DFT results

Compound, Space group, Case, lab value, Functional, Remark, Result
Mn3Sb2O4I4, Cmce, -, -, r2SCAN+U+rVV10, without LO-TO splitting, highest zone-center phonon frequency 700 cm-1
C14H20Cl2N4O4, P-1, -, -, r2SCAN+rVV10, -, elastic constant (C24) 10.2 GPa; elastic constant (C25) 1.0 GPa; elastic constant (C26) 0.3 GPa; elastic constant (C34) -0.9 GPa; elastic constant (C35) 1.0 GPa; elastic constant (C36) 1.8 GPa
Mn4P6N12S, I-43m, -, -, r²SCAN, -, mean spins with what they induce (Mn) 4.94 μB
(101) CaY4Ag5 surface, P4/mmm, terminated by YAg over YAg and CaAg, -, r²SCAN, -, tensile surface stress averaged over directions 0.5 N/m
FeAsS, P2_1/c, O at the S position, -, r2SCAN with HSE06 band edges, -, zero phonon line (electron capture at charge +1) 0.78 eV; relaxation energy (electron capture at charge +1) 0.11 eV; mean phonon energy (electron capture at charge +1) 43 meV; lower bound on the Huang Rhys factor (electron capture at charge +1) 2.6; classical barrier to nonradiative capture (electron capture at charge +1) 1.04 eV; emission peak if radiative (electron capture at charge +1) 0.67 eV
Mg3BN3, P4/mmm, under uniaxial strain of +1.2% in the [110] direction, -, PET-OMat-S (machine-learned potential), -, "energy relative to the unstrained cell 0.533 meV/atom; uniaxial stress, positive in tension 1.312 GPa"
NaCuZrS3, Cmcm, Ni at the Zr position, -, r2SCAN with HSE06 band edges, -, unpaired electrons (charge 0) 0.00; unpaired electrons (charge -1) 1; unpaired electrons (charge -2) 2
CaMgAsN3, P21, -, -, PET-OMat-S (machine-learned potential), -, transverse speed of sound in a polycrystal 4.016 km/s; elastic Debye temperature 554.8 K
bilayer with MoSe2 on top of HfS2, -, -, -, r2SCAN+rVV10 with HSE06 band edges, -, electron barrier from the lower sheet into the upper 1.02 eV
FeV2O4, I4_1/a, -, -, r2SCAN+U, -, bulk over shear modulus 3.22; longitudinal sound speed 7.32 km/s; transverse sound speed 3.43 km/s; mean sound speed 3.86 km/s; Debye temperature 519 K; minimum lattice thermal conductivity 1.6 W/(m K)
Mg2SiSe4, Pnma, -, -, r²SCAN, -, highest phonon frequency 472 cm-1; highest longitudinal phonon frequency at gamma 471 cm-1; mean phonon frequency 193 cm-1; Debye temperature of the mean phonon frequency 371 K; widest phonon gap 91 cm-1; zero point energy 36.0 meV/atom
MgAl2O4 (001) (spinel type) with a RuAl (110) overlayer, -, -, -, r2SCAN+rVV10, this method failed a lab check: a work of adhesion's change between two substrates, work of separation 0.88 J/m²; work of adhesion (at most twice the metal's surface energy) 0.88 J/m²; contact angle 132 degrees
TlIBr5, P-1, -, -, r2SCAN+rVV10, -, field gradient Vzz (Tl) -49.8 ×10²¹ V/m²; field gradient's asymmetry (Tl) 0.29
SrAg2F8, I422, -, -, r²SCAN, -, volume 15.9 Å³/atom
Na2PtS2, Cmc2_1, -, -, r²SCAN, signs depend on the cell's orientation, second-harmonic coefficient (d31) 21.0 pm/V; second-harmonic coefficient (d33) 6.71 pm/V; second-harmonic coefficient (d32) 0.26 pm/V
Cs2Na12S7, P-3, -, -, r2SCAN shifted to the HSE06 gap, -, refractive index at long wavelengths 1.90; electronic permittivity 3.62; refractive index at 589 nm 1.98; birefringence at long wavelengths 0.001; birefringence at 589 nm 0.004; Abbe number 15
Zn2MnI6, P-31m, -, -, HSE06+BSE, -, binding energy of the lowest direct exciton 0.586 eV; refractive index at 589 nm with excitons 2.472
Mg2Hg2Zn3Te7, R3m, -, -, PBEsol, -, bulk modulus 43 GPa
MnNiCu2, I-4m2, -, -, r²SCAN, -, unscreened plasma energy of free electrons 6.33 eV; least unscreened plasma energy over polarisations 6.01 eV; lowest plasmon 11.24 eV; plasmonic quality −ε1/ε2 at 633 nm 0.15; sunlight absorbed by an opaque piece 38 %; daylight through a 10 nm film 24 %
Y7Ir3, P6_3mc, -, -, r²SCAN, -, unscreened plasma energy of free electrons 1.12 eV; lowest plasmon 12.55 eV; plasmonic quality −ε1/ε2 at 633 nm 0.15; sunlight absorbed by an opaque piece 44 %; daylight through a 10 nm film 31 %; width of hyperbolic range 0.00 eV
NiAs-type FeSb, -, -, formation enthalpy = -10 kJ/mol (298 K), r²SCAN, -, formation energy 0.09 eV/atom
Ra3CaPb2O6, P-3m1, -, -, r²SCAN, -, formation energy -2.31 eV/atom
LiBe2AlO4, P3m1, -, -, AFQMC on cohesion (against r2SCAN), -, correction by AFQMC to the cohesive energy -0.04 eV per atom
La2Ni3, Cmce, "uniaxial strain ∥ [001]: +2%, transverse dimensions constant", -, r²SCAN, -, "density of states within about 0.2 eV of the Fermi level 0.819 states/eV per atom; energy relative to the unstrained cell 2.142 meV/atom; uniaxial stress, positive in tension 1.970 GPa"
NaRhTe2, P-3m1, -, -, PBEsol, without LO-TO splitting, highest zone-center phonon frequency 206 cm-1
ScTiW4, F-43m, -, -, AM05, -, calculated band gap 0.00 eV
BaSnF6 (10-10)/BeSe (100) interface, -, -, -, r2SCAN+rVV10, -, work of separation 0.77 J/m²; shortest distance across 1.47 Å; interface dipole -0.72 eV
Cu4AgAu5, P4/mmm, -, -, r²SCAN, -, nearest neighbours (Cu–Au) 2.68 Å; nearest neighbours (Ag–Ag) 2.88 Å
amorphous Ga2O3, -, "P on Ga's site, mean over sites", -, HSE06, this method missed its lab check; a learned potential made the glass; only 1 of 6 sites gave a value, vertical level above valence band (charge +1 to 0) 3.97 eV; vertical level below conduction band (charge +1 to 0) -0.11 eV
(001) Au4Al surface, P2_13, film thickness 10.4 Å, -, HSE06, doubtful: it includes the strain energy of another functional's geometry, surface energy 1.13 J/m2
Zn7Al2, P-31m, -, -, r²SCAN, -, states at the Fermi level per eV per atom of its element (Zn 3d) 0.009; states at the Fermi level per eV per atom of its element (Al 3p) 0.28
BaMnTaN3, Pna2_1, -, -, r²SCAN, -, largest atomic moment 3.68 μB; magnetisation 0.00 T; lead of parallel spins over the best other order -117 meV per magnetic atom